First-principles data

At the WC level, Al1 Cd11 Fe2 [Cm] (remark: doubtful: it includes the strain energy of another functional's geometry) shows an energy of mixing from FeAl6 and FeCd6 in the Cmcm structure of 9.842 meV/atom.